Computed values

* Mg2Ga2Se4S (space group P-3m1): r2SCAN+rVV10 distance to the convex hull 21 meV/atom, cohesive energy 3.70 eV/atom, density 4.40 g/cm³
* Ba₂GdBiO₆ (space group C2/m): r2SCAN shifted to the HSE06 gap refractive index for 589 nm light polarised at an angle of 33° to the b-axis 2.10, 589 nm refractive index along an indicatrix axis inclined at 46° to a 2.11, real part of the refractive index for E ∥ c at 589 nm 2.12